crystal; space group; method; result
Dy1 K3 O9 Os2; P-3m1; r2SCAN; "nearest-neighbour bond length d(Os–O) 1.87 angstrom; nearest-neighbour bond length d(Dy–O) 2.21 angstrom; nearest-neighbour bond length d(K–O) 2.79 angstrom"
H2 I4 Tl1; P1; r2SCAN+rVV10; "nearest-neighbour bond length d(H–I) 1.63 angstrom; nearest-neighbour bond length d(Tl–I) 2.80 angstrom"
Ce1 O6 Ti2; C2/c; r2SCAN; "nearest-neighbour bond length d(Ti–O) 1.88 angstrom; nearest-neighbour bond length d(Ce–O) 2.23 angstrom"
Ca2 Cu1 F2 O10 Te4; P-1; r2SCAN+U; "nearest-neighbour bond length d(Te–O) 1.83 angstrom; nearest-neighbour bond length d(Cu–O) 1.93 angstrom; nearest-neighbour bond length d(Te–F) 2.03 angstrom; nearest-neighbour bond length d(Ca–O) 2.29 angstrom"
Al1 Pt9 Ti2; P4/mmm; r2SCAN; "nearest-neighbour bond length d(Ti–Pt) 2.73 angstrom; distance between nearest platinum atoms 2.75 angstrom; nearest-neighbour bond length d(Pt–Al) 2.77 angstrom"
In6 O12 Po1; R-3; r2SCAN; "nearest-neighbour bond length d(Po–O) 2.04 angstrom; nearest-neighbour bond length d(In–O) 2.10 angstrom"
CrF4; I41md; r2SCAN+U; nearest-neighbour bond length d(Cr–F) 1.71 angstrom
Sr3Pu2HfAs6; C2/m; r2SCAN+rVV10; "nearest-neighbour bond length d(Hf–As) 2.77 angstrom; nearest-neighbour bond length d(Pu–As) 2.89 angstrom; nearest-neighbour bond length d(Sr–As) 3.10 angstrom"